DFT results

- pyrochlore indium disilicate: r²SCAN NN Si–O separation 1.80 angstrom, NN In–O separation 2.04 angstrom
- tetragonal Y$_2$Pt$_3$CuSn$_4$ [P$\bar{4}$m2]: r²SCAN NN Pt–Sn separation 2.58 angstrom, NN Cu–Sn separation 2.63 angstrom, NN Y–Sn separation 3.32 angstrom
- orthorhombic potassium beryllium oxalate [Pnma]: r²SCAN NN C–O separation 1.22 angstrom, NN Be–O separation 1.62 angstrom, NN K–O separation 2.73 angstrom
- tetragonal MgNi$_5$Ga$_2$ [I4/mmm]: r²SCAN NN Ni–Ga separation 2.41 angstrom, NN Mg–Ni separation 2.51 angstrom, NN Ni–Ni separation 2.51 angstrom